DFT results

At the r²SCAN+U level, Cs3NiO3 [P-1] (temperature: 300) shows a share of the heat-carrying phonons' scattering that is by four-phonon collisions at 300 K by the Boltzmann equation in r2SCAN+U of 15.2 % and a free path beyond which half of the heat is carried at 300 K by the Boltzmann equation in r2SCAN+U of 8.4 nm.